Computed values

Q: What does r²SCAN give for GdBi$_2$O$_4$Br (#123) (evaluated at temperature T = 300 K)?
A: The 50% thermal conductivity accumulation frequency at 100 nm grain size is 68 cm⁻¹ and the 90% thermal conductivity accumulation frequency at 100 nm grain size is 311 cm⁻¹.

Task: estimate the r2SCAN+rVV10 result for MgTe (#59) (evaluated at temperature T = 300 K).
Answer: 50% thermal conductivity accumulation frequency at 100 nm grain size 46 cm⁻¹ and 90% thermal conductivity accumulation frequency at 100 nm grain size 100 cm⁻¹

Task: estimate the r²SCAN result for Cu$_2$GeS$_3$ (#36) (evaluated at temperature T = 300 K).
Answer: 50% thermal conductivity accumulation frequency at 100 nm grain size 51 cm⁻¹ and 90% thermal conductivity accumulation frequency at 100 nm grain size 99 cm⁻¹

Q: What does r²SCAN give for CaAsP (#5) (evaluated at temperature T = 600 K)?
A: The 50% thermal conductivity accumulation frequency at 100 nm grain size is 67 cm⁻¹ and the 90% thermal conductivity accumulation frequency at 100 nm grain size is 144 cm⁻¹.